Simulation summary

1. MoNb3O6 (space group R3): r²SCAN+D3(BJ) unit cell volume (hexagonal axes) 335.8 Å³, number of atoms in the cell 30
2. Bi2ZnCuY2O2 (space group P-4m2): BEEF-vdW cell volume 167.2 Å³, number of atoms in the cell 8, volume per atom 20.90 Å³
3. Zr2CN (space group I41/amd): r2SCAN meta-GGA unit cell volume 201.1 Å³, number of atoms in the cell 16
4. Pd2La2SiAs (space group P-6m2): GGA-PBEsol unit cell volume (6 atoms) 130.6 Å³
5. GaAuLaCd (space group F-43m): r2SCAN meta-GGA cell volume 364.3 Å³, number of formula units Z 4
6. GdBO3 (space group P-1): r2SCAN meta-GGA volume of the unit cell 121.5 Å³, number of atoms in the cell 10
7. Cu2AlYO2Se2 (space group P4mm): r2SCAN meta-GGA conventional cell volume (8 atoms) 122.2 Å³, volume per atom 15.27 Å³
8. Ba2PtO4 (space group Pbam): HSE06 hybrid DFT unit cell volume (Z = 2) 224.2 Å³
9. PbNiF6 (space group R-3): r²SCAN+U cell volume V (hexagonal axes) 322.1 Å³, number of atoms in the cell 24
10. MnZn2CuS4 (space group I-42m): r2SCAN meta-GGA volume of the unit cell (16 atoms) 308.8 Å³
11. β-ZrSi: HISS conventional cell volume 138.6 Å³, number of formula units Z 4
12. RhTi3 (space group Cmcm): r2SCAN meta-GGA unit cell volume (Z = 4) 251.2 Å³
13. YSF (space group Pnma): DFT-LDA volume of the conventional unit cell (Z = 4) 232.2 Å³
14. MoV2Te6 (space group P-1): r²SCAN+rVV10 (remark: doubtful) unit-cell volume (18 atoms) 470.7 Å³
15. Heusler TiNi2Ga (space group Fm-3m): HSE06 hybrid DFT cell volume V (16 atoms) 198.7 Å³
16. 2H-Si: MACE-MPA-0 (machine-learned potential) unit cell volume 82.26 Å³, number of atoms in the cell 4, volume per atom 20.57 Å³
17. In2Ba3O3S3 (space group Imm2): r2SCAN meta-GGA unit-cell volume (Z = 2) 518.0 Å³
18. half-Heusler AlLiSi: r2SCAN meta-GGA cell volume V (12 atoms) 208.7 Å³, volume per atom 17.39 Å³
19. CaMgNF (space group I-4m2): r2SCAN meta-GGA unit cell volume (Z = 4) 214.4 Å³
20. NbRhO4 (space group I41md): r2SCAN meta-GGA cell volume 269.0 Å³, number of atoms in the cell 24, volume per atom 11.21 Å³
21. Mn3BeO6 (space group R3): PET-OMat-S (machine-learned potential) unit cell volume (hexagonal axes) 309.3 Å³, number of formula units Z 3, volume per atom 10.31 Å³
22. In4B4As3P5 (space group Pmm2): PET-MAD-S 1.6 (machine-learned potential) unit cell volume 298.7 Å³, number of atoms in the cell 16, volume per atom 18.67 Å³
23. Ba4B11O20F (space group Cmc21): r2SCAN meta-GGA cell volume 1748 Å³, number of atoms in the cell 144, volume per atom 12.14 Å³
24. HfAg2Rb2S4 (space group C222): HSE06 hybrid DFT unit cell volume 511.8 Å³, number of atoms in the cell 18, volume per atom 28.43 Å³
25. V2Ta4C3N3 (space group P3m1): GGA-PBEsol cell volume 123.0 Å³, number of atoms in the cell 12
26. Ag4V3 (space group P6/mmm): DFT-LDA volume of the conventional unit cell 102.8 Å³, number of formula units Z 1, volume per atom 14.68 Å³
27. NbAlSr2O6 (space group Fm-3m): optB88-vdW cell volume V (40 atoms) 482.2 Å³
28. CoAs (space group P63/mmc): r2SCAN meta-GGA conventional cell volume (4 atoms) 53.80 Å³, volume per atom 13.45 Å³
29. NbRuC (space group P3m1): BEEF-vdW unit cell volume (3 atoms) 39.05 Å³
30. AlGa3N4 (space group R-3m): r²SCAN+rVV10 volume of the conventional unit cell (hexagonal axes) 217.0 Å³, number of formula units Z 3
31. Na4Cu2I5Cl (space group C2/m): GGA-PBEsol volume of the unit cell 669.0 Å³, number of formula units Z 2, volume per atom 27.87 Å³
32. In2ZnSiN4 (space group Pna21): r2SCAN meta-GGA volume of the unit cell 406.7 Å³, number of formula units Z 4